First-principles data

NiCo2O6 (space group C2/m) was studied in r2SCAN+U+rVV10, where its mean atomic volume equals 9.8 Å3/atom.